When Ir3ZnB2 [Pmmm] is calculated with r²SCAN, the net magnetic moment is 0.00 μB/atom.
When RbLu3O5 [R3m] is calculated with r2SCAN+rVV10, the net magnetic moment is 0.00 μB/atom.
We ran PBE on trigonal RbSn(CO<sub>3</sub>)F [P3m1] and found that its net magnetic moment is 0.00 μB/atom.
We ran PBE on monoclinic KBCl<sub>4</sub> [Cc] and found that its net magnetic moment is 0.00 μB/atom.
We ran r²SCAN on hexagonal YRhGeH [P-6m2] and found that its net magnetic moment is 0.00 μB/atom.
We ran r²SCAN on YPS [Pnma] and found that its net magnetic moment is 0.00 μB/atom.
When RbH2SBr [Pmma] is calculated with r2SCAN+rVV10, the net magnetic moment is 0.00 μB/atom.
When orthorhombic GeS [Cmc2<sub>1</sub>] is calculated with r2SCAN+D4, the net magnetic moment is 0.00 μB/atom.
We ran LDA on cubic Cs<sub>2</sub>LiTiF<sub>6</sub> [Fm-3m] (P = 3 GPa) and found that its net magnetic moment is 0.10 μB/atom.
We ran HSE06 on cubic NiHgF<sub>3</sub> [Pm-3m] and found that its net magnetic moment is 0.54 μB/atom.
We ran r²SCAN on NaCaPtH6 [F-43m] and found that its net magnetic moment is 0.00 μB/atom.
When half-Heusler LiMgSb [F-43m] is calculated with r2SCAN+rVV10, the net magnetic moment is 0.00 μB/atom.
We ran r2SCAN+rVV10 on orthorhombic Au<sub>2</sub>O(SeO<sub>3</sub>)<sub>2</sub> [Pba2] and found that its net magnetic moment is 0.00 μB/atom.
We ran r2SCAN+rVV10 on tetragonal Zn<sub>2</sub>BeMnTe<sub>4</sub> [I-42m] and found that its net magnetic moment is 0.00 μB/atom.
When cubic YRhPdPb [F-43m] is calculated with r²SCAN, the net magnetic moment is 0.00 μB/atom.
We ran r2SCAN+U on orthorhombic RbFeSiO<sub>4</sub> [Pna2<sub>1</sub>] and found that its net magnetic moment is 0.00 μB/atom.
We ran r2SCAN+U on orthorhombic Ba<sub>2</sub>Co<sub>2</sub>O<sub>5</sub> [Ima2] and found that its net magnetic moment is 0.11 μB/atom.
We ran PBE on triclinic Hf<sub>3</sub>GeO<sub>8</sub> [P1] and found that its net magnetic moment is 0.00 μB/atom.
When cubic CsSrH<sub>3</sub> [Pm-3m] is calculated with r²SCAN, the net magnetic moment is 0.00 μB/atom.
When rhombohedral FeAlO<sub>3</sub> [R-3] is calculated with r2SCAN+U, the net magnetic moment is 0.00 μB/atom. Experimentally, FeAlO3 (orthorhombic, Pna21) has a saturation moment per atom of 0.08 μB (powder, approximate, spontaneous magnetization per Fe).
When tetragonal NaCl [I4/mcm] is calculated with r²SCAN, the net magnetic moment is 0.00 μB/atom.
When monoclinic Sr<sub>2</sub>CrMoO<sub>6</sub> [P2<sub>1</sub>/c] is calculated with r2SCAN+U, the net magnetic moment is 0.20 μB/atom.
We ran PBE on Zr2CuAl5 [I4/mmm] and found that its net magnetic moment is 0.00 μB/atom.
When rhombohedral GaAlO<sub>3</sub> [R-3c] is calculated with HSE06, the net magnetic moment is 0.00 μB/atom.
We ran r²SCAN on tetragonal Li<sub>4</sub>MnCl<sub>6</sub>F [I-4m2] and found that its net magnetic moment is 0.33 μB/atom.
When trigonal Pb<sub>2</sub>Bi<sub>2</sub>Te<sub>5</sub> [P-3m1] is calculated with r2SCAN+rVV10, the net magnetic moment is 0.00 μB/atom.
We ran r2SCAN+rVV10 on NaAlSiO4 [Pc] and found that its net magnetic moment is 0.00 μB/atom.
We ran r²SCAN on cubic LiNiIrGe [F-43m] and found that its net magnetic moment is 0.00 μB/atom.
When triclinic V<sub>2</sub>O<sub>5</sub> [P-1] is calculated with r²SCAN, the net magnetic moment is 0.00 μB/atom.
When tetragonal HgIn<sub>2</sub>GeTe<sub>4</sub> [I-42m] is calculated with r2SCAN+rVV10, the net magnetic moment is 0.00 μB/atom.
We ran r²SCAN on rhombohedral KScO<sub>2</sub> [R-3m] and found that its net magnetic moment is 0.00 μB/atom.
We ran r2SCAN+D4 on trigonal LiCd<sub>2</sub>BrCl<sub>4</sub> [P-3m1] and found that its net magnetic moment is 0.00 μB/atom.